Calculated properties

CaLaZn₄ in Immm, orthorhombic was studied in r2SCAN, where its elastic modulus c44 equals 23.5 GPa, its elastic modulus c55 equals 25.6 GPa and its elastic modulus c66 equals 27.7 GPa.

Within r2SCAN, CuAlTeS in Cc, monoclinic is found to have an elastic modulus c44 of 45.2 GPa, an elastic modulus c55 of 45.7 GPa, an elastic modulus c66 of 21.5 GPa, an elastic modulus c15 of -1.8 GPa, an elastic modulus c25 of 0.8 GPa and an elastic modulus c35 of -1.7 GPa.

V2Co9Ga in P4/mmm was studied in r2SCAN, where its elastic modulus c11 equals 262 GPa, its elastic modulus c12 equals 151 GPa, its elastic modulus c13 equals 197 GPa, its elastic modulus c33 equals 256 GPa, its elastic modulus c44 equals 160 GPa and its elastic modulus c66 equals 149 GPa.

Within r2SCAN, Ba₃Ga₂GeSi in Imm2, orthorhombic is found to have an elastic modulus c44 of 22.2 GPa, an elastic modulus c55 of 14.8 GPa and an elastic modulus c66 of 35.0 GPa.

Cu3Co3Se8 in R-3m was studied in r2SCAN, where its elastic modulus c11 equals 143 GPa, its elastic modulus c12 equals 68.4 GPa, its elastic modulus c13 equals 73.1 GPa, its elastic modulus c33 equals 136 GPa, its elastic modulus c44 equals 28.7 GPa and its elastic modulus c14 equals 0.1 GPa.

Sc₈Al₂Sn in C2/m, monoclinic was studied in r2SCAN, where its elastic modulus c44 equals 44.6 GPa, its elastic modulus c55 equals 26.2 GPa, its elastic modulus c66 equals 51.0 GPa, its elastic modulus c15 equals -15.5 GPa, its elastic modulus c25 equals 24.3 GPa and its elastic modulus c35 equals -10.0 GPa.

Within r²SCAN+rVV10, K₂PdP₂S₆ in Pnma, orthorhombic is found to have an elastic modulus c44 of 10.3 GPa, an elastic modulus c55 of 13.1 GPa and an elastic modulus c66 of 6.5 GPa.

Ag₂GeSiS₄ in Pmn2₁, orthorhombic was studied in r2SCAN, where its elastic modulus c44 equals 6.6 GPa, its elastic modulus c55 equals 16.7 GPa and its elastic modulus c66 equals 10.1 GPa.

Within r2SCAN, Ca₂Ni₄SiP₃ in P4mm, tetragonal is found to have an elastic modulus c11 of 236 GPa, an elastic modulus c12 of 47.5 GPa, an elastic modulus c13 of 80.3 GPa, an elastic modulus c33 of 214 GPa, an elastic modulus c44 of 91.3 GPa and an elastic modulus c66 of 52.3 GPa.

ZnV₄S₈ in F-43m, cubic was studied in r2SCAN, where its elastic modulus c11 equals 125 GPa, its elastic modulus c12 equals 52.6 GPa and its elastic modulus c44 equals 54.6 GPa.

BaAgB₃S₆ in Cc, monoclinic was studied in r2SCAN, where its elastic modulus c46 equals 2.5 GPa.

Within r2SCAN, Pd3ZnB in Cc is found to have an elastic modulus c11 of 208 GPa, an elastic modulus c12 of 124 GPa, an elastic modulus c13 of 126 GPa, an elastic modulus c22 of 211 GPa, an elastic modulus c23 of 150 GPa and an elastic modulus c33 of 253 GPa.

Nd₂NiMnO₆ double perovskite was studied in r²SCAN+U, where its elastic modulus c11 equals 299 GPa, its elastic modulus c12 equals 146 GPa, its elastic modulus c13 equals 132 GPa, its elastic modulus c22 equals 224 GPa, its elastic modulus c23 equals 108 GPa and its elastic modulus c33 equals 315 GPa.

Within r2SCAN, Y₈GeSe₃S₄ in R-3m, rhombohedral is found to have an elastic modulus c11 of 151 GPa, an elastic modulus c12 of 44.9 GPa, an elastic modulus c13 of 63.0 GPa, an elastic modulus c33 of 137 GPa, an elastic modulus c44 of 72.4 GPa and an elastic modulus c14 of -26.5 GPa.

Within r2SCAN, K₃NaV₂O₇ in C2/m, monoclinic is found to have an elastic modulus c44 of 21.8 GPa, an elastic modulus c55 of 21.1 GPa, an elastic modulus c66 of 21.6 GPa, an elastic modulus c15 of -17.2 GPa, an elastic modulus c25 of -4.4 GPa and an elastic modulus c35 of -3.2 GPa.

Within r2SCAN, Sc₂RuAl₃ in P6₃/mmc, hexagonal is found to have an elastic modulus c11 of 199 GPa, an elastic modulus c12 of 76.5 GPa, an elastic modulus c13 of 74.7 GPa, an elastic modulus c33 of 243 GPa and an elastic modulus c44 of 89.3 GPa.

Within r2SCAN, Nb₂PdTe₄ in C2/m, monoclinic is found to have an elastic modulus c46 of -2.2 GPa.

Within r2SCAN, LiPdGaF6 in P-31c is found to have an elastic modulus c11 of 135 GPa, an elastic modulus c12 of 60.5 GPa, an elastic modulus c13 of 67.2 GPa, an elastic modulus c33 of 112 GPa, an elastic modulus c44 of 54.6 GPa and an elastic modulus c15 of 16.5 GPa.

CaNi₄In in F-43m, cubic was studied in r2SCAN, where its elastic modulus c11 equals 188 GPa, its elastic modulus c12 equals 95.3 GPa and its elastic modulus c44 equals 63.8 GPa.

Within r2SCAN, PbUO4 in Pbcm is found to have an elastic modulus c11 of 99.4 GPa, an elastic modulus c12 of 62.2 GPa, an elastic modulus c13 of 50.7 GPa, an elastic modulus c22 of 195 GPa, an elastic modulus c23 of 54.2 GPa and an elastic modulus c33 of 178 GPa.

Within r2SCAN, TiNbCrMn in F-43m, cubic is found to have an elastic modulus c11 of 283 GPa, an elastic modulus c12 of 93.0 GPa and an elastic modulus c44 of 54.8 GPa.

Within r2SCAN, Cs₃Gd(PO₄)₂ in P2₁, monoclinic is found to have an elastic modulus c46 of -2.2 GPa.

SrHfN₂ in P4/nmm, tetragonal was studied in r2SCAN, where its elastic modulus c11 equals 165 GPa, its elastic modulus c12 equals 135 GPa, its elastic modulus c13 equals 81.3 GPa, its elastic modulus c33 equals 177 GPa, its elastic modulus c44 equals 52.9 GPa and its elastic modulus c66 equals 109 GPa.

Within r2SCAN, Ca₄RuN₄ in P-1, triclinic is found to have an elastic modulus c44 of 52.7 GPa, an elastic modulus c55 of 39.4 GPa, an elastic modulus c66 of 54.0 GPa, an elastic modulus c14 of -5.4 GPa, an elastic modulus c15 of -10.5 GPa and an elastic modulus c16 of -2.6 GPa.

α-platinum dibismuthide was studied in r²SCAN+rVV10, where its elastic modulus c44 equals 26.2 GPa, its elastic modulus c55 equals 36.7 GPa and its elastic modulus c66 equals 35.1 GPa.

Within r2SCAN, europium hydride bromide in P4/nmm, tetragonal is found to have an elastic modulus c11 of 76.7 GPa, an elastic modulus c12 of 24.4 GPa, an elastic modulus c13 of 28.4 GPa, an elastic modulus c33 of 39.6 GPa, an elastic modulus c44 of 30.1 GPa and an elastic modulus c66 of 32.9 GPa.

Ba₂AgZnN in P2₁/m, monoclinic was studied in r²SCAN+rVV10, where its elastic modulus c44 equals 13.8 GPa, its elastic modulus c55 equals 14.8 GPa, its elastic modulus c66 equals 9.0 GPa, its elastic modulus c15 equals -4.8 GPa and its elastic modulus c25 equals -2.2 GPa.

Sc₅RhIn₄ in P4/mmm, tetragonal was studied in r2SCAN, where its elastic modulus c11 equals 119 GPa, its elastic modulus c12 equals 56.4 GPa, its elastic modulus c13 equals 64.4 GPa, its elastic modulus c33 equals 113 GPa, its elastic modulus c44 equals 58.7 GPa and its elastic modulus c66 equals 47.3 GPa.

SrPd₃AgAu in P-6m2, hexagonal was studied in r2SCAN, where its elastic modulus c11 equals 155 GPa, its elastic modulus c12 equals 71.6 GPa, its elastic modulus c13 equals 75.1 GPa, its elastic modulus c33 equals 220 GPa and its elastic modulus c44 equals 41.5 GPa.

C2H6BiN9OS in P-1 was studied in r²SCAN+rVV10, where its elastic modulus c11 equals 51.2 GPa, its elastic modulus c12 equals 22.1 GPa, its elastic modulus c13 equals 12.3 GPa, its elastic modulus c22 equals 38.2 GPa, its elastic modulus c23 equals 16.1 GPa and its elastic modulus c33 equals 37.7 GPa.

FePt₆Zn₅ in Immm, orthorhombic was studied in r2SCAN, where its elastic modulus c44 equals 91.7 GPa, its elastic modulus c55 equals 108 GPa and its elastic modulus c66 equals 86.4 GPa.

Within r²SCAN+rVV10, Sb2O3 in C2/m is found to have an elastic modulus c46 of -3.3 GPa.